Calculated properties

crystal, space group, functional, result
Y₂Mn₃NiSi₄, "P-4m2, No. 115", r2SCAN, unit cell volume (10 atoms) 158.0 Å³
tetragonal PbTiO₃, -, r2SCAN, unit cell volume 64.55 Å³; number of atoms in the cell 5; volume per atom 12.91 Å³
Mo2CuAl2Ga, I4/mmm, PET-OMat-S (machine-learned potential), cell volume (24 atoms) 362.9 Å³
BaIn₂, "P6/mmm, No. 191", SevenNet-l3i5 (machine-learned potential), volume of the conventional unit cell 104.0 Å³; number of atoms in the cell 3; volume per atom 34.65 Å³
BaRuTeO6, P312, r2SCAN, cell volume V (9 atoms) 138.7 Å³
NiBr2, R-3m, vdW-DF-C09, "unit cell volume (hexagonal axes, 9 atoms) 196.0 Å³; volume per atom 21.78 Å³"
eta-Hf3N2, R-3m, PET-MAD-S 1.6 (machine-learned potential), cell volume V (hexagonal axes) 207.1 Å³; number of formula units Z 3
TaP, "I4₁md, No. 109", PET-OMat-S (machine-learned potential), cell volume 127.5 Å³; number of atoms in the cell 8